{"compound": "MgY2Ag", "space_group": "P4mm, No. 99", "method": "DFT-PBEsol", "second-order elastic constant C13 [GPa]": 46.72, "second-order elastic constant C33 [GPa]": 57.58, "second-order elastic constant C44 [GPa]": 28.54, "direction-averaged Drude plasma frequency [eV]": 3.664, "unscreened plasma energy in the basal plane [eV]": 3.841, "Drude plasma frequency for light polarized along c [eV]": 3.281}
{"compound": "NaLiNb2Te4", "space_group": "P-3m1, No. 164", "method": "DFT-PBEsol", "second-order elastic constant C13 [GPa]": 32.78, "second-order elastic constant C33 [GPa]": 79.67, "second-order elastic constant C44 [GPa]": 30.92, "Poisson's ratio (Voigt–Reuss–Hill average)": 0.242, "v_L (polycrystal) [km/s]": 3.887, "v_t (polycrystal) [km/s]": 2.267}
{"compound": "Ti2CuAl3", "space_group": "R-3m, No. 166", "method": "hybrid DFT (HSE06)", "second-order elastic constant C13 [GPa]": 60.72, "second-order elastic constant C33 [GPa]": 264.8, "second-order elastic constant C44 [GPa]": 80.90, "largest local spin magnetic moment μ_spin [μ_B]": 0.861, "Poisson's ratio (Voigt–Reuss–Hill average)": 0.213, "v_L (polycrystal) [km/s]": 7.429}
{"compound": "BeCu2GeS4", "space_group": "I-42m, No. 121", "method": "DFT (LDA)", "second-order elastic constant C13 [GPa]": 81.23, "second-order elastic constant C33 [GPa]": 142.7, "second-order elastic constant C44 [GPa]": 60.25, "Poisson's ratio (Voigt–Reuss–Hill average)": 0.307, "v_L (polycrystal) [km/s]": 6.089, "v_t (polycrystal) [km/s]": 3.215}